Na2GeN2 (C2/m); sX-LDA; conventional cell volume (10 atoms): 153.8 Å³
LuOF (P4/nmm); r2SCAN+rVV10; unit cell volume: 74.94 Å³; number of formula units Z: 2; volume per atom: 12.49 Å³